{"formula": "cubic U3Pd20Si6", "sg": "Fm-3m, #225", "xc": "r2SCAN", "E above hull [meV atom⁻¹]": 0.0, "crystal binding energy relative to isolated atoms [eV atom⁻¹]": 5.06, "DOS at the Fermi level [per eV per atom]": 0.37, "bare electronic specific heat coefficient γ [mJ/(mol K²)]": 25.2, "mass density [g/cm³]": 10.8}
{"formula": "Sc5NbZn4", "sg": "P4/mmm", "xc": "r2SCAN", "E above hull [meV atom⁻¹]": 61, "crystal binding energy relative to isolated atoms [eV atom⁻¹]": 3.52, "DOS at the Fermi level [per eV per atom]": 0.81, "bare electronic specific heat coefficient γ [mJ/(mol K²)]": 19.0, "mass density [g/cm³]": 5.09}
{"formula": "hexagonal Hf3Zr3GeSb2", "sg": "P-62m, #189", "xc": "r2SCAN", "E above hull [meV atom⁻¹]": 0.0, "crystal binding energy relative to isolated atoms [eV atom⁻¹]": 5.76, "DOS at the Fermi level [per eV per atom]": 0.27, "bare electronic specific heat coefficient γ [mJ/(mol K²)]": 5.67, "mass density [g/cm³]": 9.71, "ΔE_f with SOC [eV atom⁻¹]": -0.750}
{"formula": "FeGa4Al", "sg": "I4/mcm", "xc": "PBEsol+DMFT", "γ [mJ/(mol K²)]": 16.704}